DFT results

Lu(0001) (P6_3/mmc) grown on WS2(0001) (P6_3/mmc), fit 2 was studied in r2SCAN+rVV10 (remark: this method failed a lab check: work of separation), where its interfacial work of separation equals 1.55 J/m².
the (021) orthorhombic Co3P surface (Cmcm, orthorhombic) was studied in r2SCAN meta-GGA, where its work function φ equals 4.07 eV.